Calculated properties

According to SOGGA, ordered Mg0.5Cd0.5Se (Cm) has a highest zone-centre vibration of the computed cell of 292.2 cm⁻¹ and an energy of mixing from CdSe and MgSe in the F-43m structure of 1.608 meV/atom.
At the DFT-r2SCAN level, the (20-1) facet of Cu6Zn3Sn3Se4S8 (Cm) (outermost layer Cu2SeS (out of Cu6Se4S2), subsurface Zn3Sn3S6, from the bulk band edges) shows a surface ionization energy of 5.29 eV.
According to PET-OMAD-S (machine-learned potential), SrYRu2Ge2 (P4mm) has a lowest optical phonon at the zone centre (negative if imaginary) of 111.7 cm⁻¹.
According to DFT-r2SCAN, CaAu2AlSi (I-4m2) has a wavelength (dip in reflectance) of 430 nm and a reflectance (dip in reflectance) of 47 %.
At the HSE06 + SOC level, the Ge/SiSn (Sn fraction 0.0625) heterojunction, (001) orientation, at the in-plane lattice constant of Ge shows an electron barrier from the first layer into the second of -0.634 eV, a hole barrier from the first layer into the second of 0.463 eV, a calculated first layer's gap of 0.716 eV and a calculated second layer's gap of 0.545 eV.
According to r²SCAN+U, BaPuCl5 (C2/c) has an energy above hull of 86 meV/atom and a density of 3.49 g/cm³.
At the DFT-r2SCAN level, VRuAs (F-43m) shows a largest Pockels coefficient of 1.27 pm/V, a largest n3r of 163 pm/V, a largest n3r over the permittivity along the field of 3.63 pm/V and a refractive index of 5.044.
According to r²SCAN+rVV10, the AuSn(10-10) [P63/mmc]/Sr3Ti2O7(001) [I4/mmm] interface has a shortest distance across of 2.10 Å and an interface dipole of 2.64 eV.